{"formula": "trigonal ordered V2Al0.5In0.5C", "sg": "P-3m1", "case": "2 + 2 superlattice", "xc": "r²SCAN", "mass density [g cm⁻³]": 6.105, "average nearest-neighbor distance [angstrom]": 2.219, "unit-cell edge length a [angstrom]": 2.953, "lattice parameter c [angstrom]": 26.63, "mean separation ⟨d⟩ between aluminum and its 12 closest neighbors [angstrom]": 2.842, "mean separation ⟨d⟩ between indium and its 12 closest neighbors [angstrom]": 2.929}
{"formula": "rock-salt CrN", "experiment": "density 6.1 g/cm³ (B1, X-ray density), cohesive energy 5.14 eV per atom (NaCl type)", "xc": "r²SCAN", "mass density [g cm⁻³]": 6.17, "decomposition energy ΔE_d (compound minus competing phases) [meV/atom]": -315, "E_coh [eV per atom]": 5.00}
{"formula": "amorphous Zr59Ta34Ni7", "xc": "r²SCAN", "remark": "a learned potential made the glass", "ρ [g cm⁻³]": 9.577, "average CN": 12.383, "average nearest-neighbor bond length [angstrom]": 3.091, "energy of formation [eV per atom]": 0.112}
{"formula": "hexagonal Ti2CAs", "sg": "P63/mmc", "xc": "r²SCAN", "mass density [g cm⁻³]": 5.72, "decomposition energy ΔE_d (compound minus competing phases) [meV/atom]": 14, "E_coh [eV per atom]": 5.97, "density of states at the Fermi level [per eV per atom]": 0.64}
{"formula": "rhombohedral Ce2SnAt2", "sg": "R-3m", "xc": "r²SCAN+rVV10", "mass density [g cm⁻³]": 6.71, "ΔE_f with SOC [eV per atom]": -1.003}
{"formula": "Fe5SiSb2", "sg": "I4/mcm", "xc": "r²SCAN", "mass density [g cm⁻³]": 8.10, "decomposition energy ΔE_d (compound minus competing phases) [meV/atom]": 307, "E_coh [eV per atom]": 3.95, "density of states at the Fermi level [per eV per atom]": 0.72}
{"formula": "tetragonal CrMoO6", "sg": "P4/mmm", "xc": "r²SCAN", "mass density [g cm⁻³]": 3.981, "average nearest-neighbor distance [angstrom]": 1.833, "unit-cell edge length a [angstrom]": 3.716, "lattice parameter c [angstrom]": 7.371, "⟨d⟩ from the Cr site to its 6 NNs [angstrom]": 1.836}
{"formula": "rhombohedral Al(NH3)Br3", "sg": "R3m", "xc": "rev-vdW-DF2", "mass density [g cm⁻³]": 2.88, "decomposition energy ΔE_d (compound minus competing phases) [meV/atom]": 8}
{"formula": "tetragonal Sc2BC2", "sg": "I4/mmm", "xc": "r²SCAN+rVV10", "mass density [g cm⁻³]": 3.52, "decomposition energy ΔE_d (compound minus competing phases) [meV/atom]": -21, "E_coh [eV per atom]": 6.75, "density of states at the Fermi level [per eV per atom]": 0.34}
{"formula": "rhombohedral Fe6CoGe", "sg": "R3m", "xc": "r²SCAN", "mass density [g cm⁻³]": 8.26, "decomposition energy ΔE_d (compound minus competing phases) [meV/atom]": 25, "E_coh [eV per atom]": 4.65, "density of states at the Fermi level [per eV per atom]": 0.57}
{"formula": "hexagonal Ba3PdSi5", "sg": "P-62m", "xc": "r²SCAN+rVV10", "mass density [g cm⁻³]": 4.83, "decomposition energy ΔE_d (compound minus competing phases) [meV/atom]": -37, "E_coh [eV per atom]": 4.55, "density of states at the Fermi level [per eV per atom]": 0.36}
{"formula": "Ti2ZnSi4", "sg": "Cmcm", "xc": "r²SCAN", "mass density [g cm⁻³]": 4.61, "decomposition energy ΔE_d (compound minus competing phases) [meV/atom]": 41, "E_coh [eV per atom]": 4.64, "density of states at the Fermi level [per eV per atom]": 0.21}
{"formula": "amorphous As43Si9Te48", "xc": "a learned potential", "ρ [g cm⁻³]": 5.012, "atomic number density [atoms/nm³]": 31.442, "mean coordination number (MCN)": 2.692}
{"formula": "vacancy-ordered double perovskite Cs2WCl6", "sg": "Fm-3m", "xc": "r²SCAN", "mass density [g cm⁻³]": 3.93, "decomposition energy ΔE_d (compound minus competing phases) [meV/atom]": -53, "E_coh [eV per atom]": 3.61}
{"formula": "trigonal Ta2IrO6", "sg": "P-3m1", "xc": "r²SCAN", "mass density [g cm⁻³]": 11.54, "average nearest-neighbor distance [angstrom]": 2.094, "unit-cell edge length a [angstrom]": 3.415, "lattice parameter c [angstrom]": 9.262, "⟨d⟩ from the Ta site to its 8 NNs [angstrom]": 2.106}
{"formula": "tetragonal ZrNiP2", "sg": "P4/nmm", "xc": "r²SCAN", "mass density [g cm⁻³]": 6.08, "decomposition energy ΔE_d (compound minus competing phases) [meV/atom]": 25, "E_coh [eV per atom]": 5.31, "density of states at the Fermi level [per eV per atom]": 0.25}